Simulation summary

| compound | symmetry | theory | result |
|---|---|---|---|
| Nb2CB | R-3m | SevenNet-l3i5 (machine-learned potential) | unit cell volume (hexagonal axes) 143.2 Å³; number of formula units Z 3; volume per atom 11.93 Å³ |
| KMgBi | No. 129 | DFT (PBE) | unit cell volume 207.2 Å³; number of atoms in the cell 6 |
| Fe2IrO6 | No. 136 | r2SCAN+U | unit cell volume 188.3 Å³; number of atoms in the cell 18; volume per atom 10.46 Å³ |
| BaSr2Zn3O6 | No. 5 | r2SCAN+rVV10 | unit cell volume (24 atoms) 372.2 Å³ |